{"compound": "Pd₈AgAl₂", "space_group": "Immm, no. 71", "method": "r²SCAN", "absorption of a small sphere in water (400 to 700 nm) [μm²/μm³]": 18, "absorption of a small sphere in water (700 to 1350 nm) [μm²/μm³]": 4.7}
{"compound": "Y₃AgAl₃Ge₂", "space_group": "P6̄2m, no. 189", "method": "r²SCAN", "absorption of a small sphere in water (400 to 700 nm) [μm²/μm³]": 12, "absorption of a small sphere in water (700 to 1350 nm) [μm²/μm³]": 3.7}
{"compound": "Y₂Ni₂Ir₅", "space_group": "R3̄m, no. 166", "method": "r²SCAN", "absorption of a small sphere in water (400 to 700 nm) [μm²/μm³]": 12, "absorption of a small sphere in water (700 to 1350 nm) [μm²/μm³]": 3.2}
{"compound": "TaNbNi", "space_group": "Fddd, no. 70", "method": "r²SCAN", "absorption of a small sphere in water (400 to 700 nm) [μm²/μm³]": 13, "absorption of a small sphere in water (700 to 1350 nm) [μm²/μm³]": 3.8}
{"compound": "IrPd₂Zn₅", "space_group": "I4/mmm, no. 139", "method": "r²SCAN", "absorption of a small sphere in water (400 to 700 nm) [μm²/μm³]": 23, "absorption of a small sphere in water (700 to 1350 nm) [μm²/μm³]": 4.7}
{"compound": "CuAu2ZnAl", "space_group": "P21/m", "method": "r²SCAN", "absorption of a small sphere in water (400 to 700 nm) [μm²/μm³]": 15, "absorption of a small sphere in water (700 to 1350 nm) [μm²/μm³]": 3.2}
{"compound": "Y₁₀Si₃Sb₃", "space_group": "P6̄2m, no. 189", "method": "r²SCAN", "absorption of a small sphere in water (400 to 700 nm) [μm²/μm³]": 15, "absorption of a small sphere in water (700 to 1350 nm) [μm²/μm³]": 6.3}
{"compound": "Sc₆Sn₂C", "space_group": "Fm3̄m, no. 225", "method": "r²SCAN", "absorption of a small sphere in water (400 to 700 nm) [μm²/μm³]": 14, "absorption of a small sphere in water (700 to 1350 nm) [μm²/μm³]": 8.0}
{"compound": "FeCo3", "space_group": "P4/mmm", "method": "r²SCAN", "absorption of a small sphere in water (400 to 700 nm) [μm²/μm³]": 14, "absorption of a small sphere in water (700 to 1350 nm) [μm²/μm³]": 4.4}
{"compound": "Ba₂Pd₄SnAs₃", "space_group": "P4̄m2, no. 115", "method": "r²SCAN", "absorption of a small sphere in water (400 to 700 nm) [μm²/μm³]": 28, "absorption of a small sphere in water (700 to 1350 nm) [μm²/μm³]": 7.4}
{"compound": "Y2Co2AlSn3", "space_group": "Cm", "method": "r²SCAN", "absorption of a small sphere in water (400 to 700 nm) [μm²/μm³]": 13, "absorption of a small sphere in water (700 to 1350 nm) [μm²/μm³]": 4.3}
{"compound": "Zr₃Pd₇", "space_group": "C2/m, no. 12", "method": "r²SCAN", "absorption of a small sphere in water (400 to 700 nm) [μm²/μm³]": 9.3, "absorption of a small sphere in water (700 to 1350 nm) [μm²/μm³]": 4.3}
{"compound": "YbNiGa", "space_group": "Pnma, no. 62", "method": "r²SCAN", "absorption of a small sphere in water (400 to 700 nm) [μm²/μm³]": 20, "absorption of a small sphere in water (700 to 1350 nm) [μm²/μm³]": 5.3}
{"compound": "PdZnAl₄", "space_group": "I4₁/amd, no. 141", "method": "r²SCAN", "absorption of a small sphere in water (400 to 700 nm) [μm²/μm³]": 13, "absorption of a small sphere in water (700 to 1350 nm) [μm²/μm³]": 6.2}
{"compound": "Sr₂CuAu₃Ga₄", "space_group": "P4̄m2, no. 115", "method": "r²SCAN", "absorption of a small sphere in water (400 to 700 nm) [μm²/μm³]": 24, "absorption of a small sphere in water (700 to 1350 nm) [μm²/μm³]": 5.0}
{"compound": "ScVGe", "space_group": "P4/nmm, no. 129", "method": "r²SCAN", "absorption of a small sphere in water (400 to 700 nm) [μm²/μm³]": 14, "absorption of a small sphere in water (700 to 1350 nm) [μm²/μm³]": 4.5}
{"compound": "Rh₁₂Ir₃Cu", "space_group": "P4/mmm, no. 123", "method": "r²SCAN", "absorption of a small sphere in water (400 to 700 nm) [μm²/μm³]": 6.7, "absorption of a small sphere in water (700 to 1350 nm) [μm²/μm³]": 1.5}
{"compound": "Ta₅W₄Ir", "space_group": "P4/mmm, no. 123", "method": "r²SCAN", "absorption of a small sphere in water (400 to 700 nm) [μm²/μm³]": 14, "absorption of a small sphere in water (700 to 1350 nm) [μm²/μm³]": 3.8}
{"compound": "Zr₄Au₃", "space_group": "I4/mmm, no. 139", "method": "r²SCAN", "absorption of a small sphere in water (400 to 700 nm) [μm²/μm³]": 13, "absorption of a small sphere in water (700 to 1350 nm) [μm²/μm³]": 4.7}
{"compound": "Mg₃Ga₄Al₇", "space_group": "C2/m, no. 12", "method": "r²SCAN", "absorption of a small sphere in water (400 to 700 nm) [μm²/μm³]": 5.7, "absorption of a small sphere in water (700 to 1350 nm) [μm²/μm³]": 2.4}
{"compound": "La₆Ru₂Ag", "space_group": "C2/m, no. 12", "method": "r²SCAN", "absorption of a small sphere in water (400 to 700 nm) [μm²/μm³]": 14, "absorption of a small sphere in water (700 to 1350 nm) [μm²/μm³]": 5.0}
{"compound": "Ca₂ZrRh₃", "space_group": "Cmmm, no. 65", "method": "r²SCAN", "absorption of a small sphere in water (400 to 700 nm) [μm²/μm³]": 23, "absorption of a small sphere in water (700 to 1350 nm) [μm²/μm³]": 6.1}
{"compound": "TaRu₃", "space_group": "I4/mmm, no. 139", "method": "r²SCAN", "absorption of a small sphere in water (400 to 700 nm) [μm²/μm³]": 8.7, "absorption of a small sphere in water (700 to 1350 nm) [μm²/μm³]": 3.1}
{"compound": "Ni₆Sb", "space_group": "R3̄m, no. 166", "method": "r²SCAN", "absorption of a small sphere in water (400 to 700 nm) [μm²/μm³]": 21, "absorption of a small sphere in water (700 to 1350 nm) [μm²/μm³]": 5.6}